Calculated properties

r²SCAN run on Ca2Ag5 in Ibam finished: calculated energy gap = 0.00 eV
HSE run on TlSmGeBr6 in P312 (remark: 4f levels left out) finished: calculated energy gap = 3.88 eV
rev-vdW-DF2 run on TaPt2S5Te in Cm finished: calculated energy gap = 0.00 eV
r²SCAN run on ScAgAu2Ga2 in P-3m1 finished: calculated energy gap = 0.00 eV
HSE run on CsMnScS3 in Cmcm finished: calculated energy gap = 2.78 eV
HSE run on RaAl2Sb2O7 in R32 finished: calculated energy gap = 4.51 eV
r²SCAN run on Ru7Pd5As36 in P-3 finished: calculated energy gap = 0.00 eV
r²SCAN run on CsBaCaH3S in P4/nmm finished: calculated energy gap = 1.37 eV